Compound & Symmetry & System & Method & Remark & Result \\
\hline
CuPSe$_{4}$ & C2/c & - & r2SCAN+rVV10 & without LO-TO splitting & highest Γ-point phonon frequency 472 cm-1 \\
Ca2TiO3 & P63/mmc & - & r2SCAN meta-GGA & - & magnetization M 0.00 Bohr magnetons per atom \\
Cm6WO12 & R-3 & - & r2SCAN meta-GGA & - & d$_{NN}$(W–O) 1.94 angstrom; nearest-neighbour distance d(Cm–O) 2.27 angstrom \\
C$_{3}$Cr$_{2}$Ho$_{2}$ & C2/m & - & r2SCAN meta-GGA & metallic, and in good metals electrons carry most of the heat & B/G ratio 1.99; longitudinal sound velocity 5.63 km s⁻¹; speed of sound (transverse waves) 3.09 km s⁻¹; average acoustic velocity 3.44 km s⁻¹; Debye temp. 433 K; minimum lattice thermal conductivity κ$_{min}$ 1.2 W/m-K \\
TiTaN & P4/mmm & - & r2SCAN meta-GGA & - & computed E$_{g}$^SOC 0.00 eV \\
BaMn$_{2}$O$_{8}$P$_{2}$ & R$\bar{3}$ & - & r2SCAN+U & - & electron density-of-states effective mass 0.48 m_e; N$_{c}$ at 300 K 8.4e+18 per cm³; energy separation to the next conduction band of the same spin 0.32 eV; hole eff. mass 8.3 m_e; density of states effective mass of holes 15 m_e; effective density of states for holes at T = 300 K 1.5e+21 per cm³ \\
Zr2TiAuN & P4/mmm & - & r2SCAN meta-GGA & - & logarithmic volume derivative of the magnetic moment 1.52; K 173 GPa \\
La$_{2}$O$_{9}$SiTi$_{2}$ & C2/m & point defect $\mathrm{Al_{Si}}$ & r2SCAN with HSE06 band edges & - & no. of unpaired e⁻ (charge +2) 1; no. of unpaired e⁻ (charge +1) 0.00; no. of unpaired e⁻ (charge -1) 0.00 \\
Li$_{2}$Mn$_{2}$Te$_{3}$ & P$\bar{3}$m1 & - & r2SCAN+rVV10 & - & energy lowering from the trial's own spin structure to the most stable one found, whether collinear or non-collinear 8.1 meV per magnetic atom; frozen-geometry noncollinear (NCL) energy gain 6.3 meV per magnetic atom; ∠(S$_{i}$, S$_{j}$) for the closest spins that are neither parallel nor antiparallel 120 deg; energy gain of noncollinear order over the lowest collinear state 6.8 meV per magnetic atom; noncoplanar energy gain ΔE vs. the lowest collinear or coplanar spin arrangement 0.0 meV per magnetic atom; stabilisation of the most favourable collinear or non-collinear magnetic structure with respect to FM 91 meV per magnetic atom \\
CrRhTi$_{2}$ & P4/mmm & - & r2SCAN meta-GGA & - & mean atomic volume 14.4 Å³/atom \\
Al$_{4}$Cr$_{2}$Sc & I4/mmm & - & r2SCAN meta-GGA & - & real part of the relative permittivity at 633 nm 8.2; imaginary part of the dielectric function at 633 nm 24 \\
wolframite-structured MgWO$_{4}$(010) with a W(110) overlayer & - & - & r2SCAN+rVV10 & - & vertical distance across the interface 1.65 angstrom \\
Ag$_{2}$F$_{7}$NO & C2 & - & r2SCAN+rVV10 & - & crystal density 3.72 g/cm³; decomposition energy (negative if stable) 23 meV/atom; cohesive energy 2.83 eV per atom \\
BrLuTe & Pmmn & - & r2SCAN+rVV10 & - & d$_{NN}$(Lu–Br) 2.76 angstrom; d$_{NN}$(Lu–Te) 2.99 angstrom \\
WRu3CoSi5 & P4mm & - & PET-OMat-S (machine-learned potential) & - & G$_{Hill}$ 86.29 GPa; polycrystalline Young's modulus (Hill) 229.9 GPa; single-crystal elastic constant C11 351.3 GPa; single-crystal elastic constant C12 177.2 GPa; single-crystal elastic constant C13 152.5 GPa; single-crystal elastic constant C33 392.6 GPa \\
Al$_{2}$Au$_{4}$Zn & Pbam & - & r2SCAN meta-GGA & - & Drude plasma frequency 6.18 eV; √⟨v_F²⟩ 10.2 ×10⁵ m/s; ρ·λ 13.8 ×10⁻¹⁶ Ω m²; minimum plasma energy ħω_p 5.94 eV; ω$_{p}$,max 6.63 eV; ρλ along the most favorable axis 12.3 ×10⁻¹⁶ Ω m² \\
Au$_{2}$CoNi$_{2}$ & I4mm & - & PBEsol+DMFT & - & largest long-lived d-shell local moment in the paramagnetic state 1.501 μB; maximum instantaneous local moment of a d shell 1.809 μB \\
F$_{9}$SnTl$_{3}$Zn$_{2}$ & P$\bar{3}$m1 & - & r2SCAN meta-GGA & - & electron effective mass 1.00 m_e \\
Ba$_{2}$CaNiSr & P4/mmm & - & r2SCAN meta-GGA & - & resistivity × MFP, worst axis 35.3 ×10⁻¹⁶ Ω m² \\
zinc-blende ZnS & F$\bar{4}$3m & $\mathrm{Vac_{Zn}}$-$\mathrm{Cl_{S}}$ pair & HSE06 hybrid DFT & - & magnetic moment (q = -1) 0 μB \\
Sb$_{7}$Se$_{17}$Ti$_{4}$ & P1 & - & r2SCAN+D4 & - & formation enthalpy -0.66 eV per atom \\
α-carbon tetrafluoride & - & - & the Bethe-Salpeter equation for an X-ray absorption spectrum (on r2SCAN's bands) & - & BSE-calculated cross-section σ at the first peak of the carbon K-edge NEXAFS spectrum 35.6 Mb \\
Zr3InC & Pm-3m & - & r2SCAN meta-GGA & - & crystal density 6.98 g/cm³; decomposition energy (negative if stable) 36 meV/atom; cohesive energy 6.06 eV per atom; Fermi-level density of states 0.45 per eV per atom \\
CuGa$_{3}$Pt$_{2}$ & R$\bar{3}$c & - & r2SCAN meta-GGA & - & resistivity × MFP, worst axis 21.5 ×10⁻¹⁶ Ω m² \\
Fe$_{8}$Ga & I4/mmm & - & r2SCAN meta-GGA & - & nearest-neighbour Fe–Fe distance 2.44 angstrom; d$_{NN}$(Fe–Ga) 2.52 angstrom \\
Pm-3m ZrRu(100) on Cmce Bi2TeO6(010) & - & - & r2SCAN+rVV10 & this method failed a lab check: work of separation & work of separation per unit area 4.68 J/m2 \\
Br$_{5}$PbRbTl$_{2}$ & Immm & - & r2SCAN shifted to the HSE06 gap with spin–orbit coupling & - & computed absorption edge offset above E$_{g}$ 0.00 eV; direct absorption onset at α = 10 μm⁻¹ 2.73 eV; direct absorption coefficient at 589 nm 0.00 per μm; photovoltaic efficiency limit of a 0.5 μm film from direct optical transitions 15.0 % \\
pyrite-type nickel diselenide & Pa$\bar{3}$ & - & r2SCAN meta-GGA & - & electron effective mass 1.80 m_e \\
I-42m NiSi3P4(102) on P42/nmc ZrO2(001), fit 3 & - & - & r2SCAN+rVV10 with HSE06 band edges & - & valence band offset (NiSi$_{3}$P$_{4}$ relative to ZrO$_{2}$) 3.88 eV; conduction band offset (NiSi$_{3}$P$_{4}$ relative to ZrO$_{2}$) -0.904 eV \\
2H-copper gallium oxide & - & - & r2SCAN meta-GGA & - & Ga NQCC (absolute value) 12.1 MHz; highest NQR transition frequency for Ga 6.05 MHz; main component V$_{zz}$ of the EFG tensor at O 2.01 ×10²¹ V/m²; quadrupole asymmetry parameter for oxygen 0.00; O NQCC (absolute value) 1.24 MHz; highest NQR transition frequency for O 0.373 MHz \\
CrHf$_{3}$N$_{5}$ & C2/m & - & r2SCAN meta-GGA & - & mean atomic volume 11.2 Å³/atom \\
beta1-AlCu$_{3}$ & - & -1% uniaxial strain along [001] & EAM (force field) & - & frequency of the lowest Γ-point optical mode (negative values denote imaginary frequencies) 159.9 cm-1 \\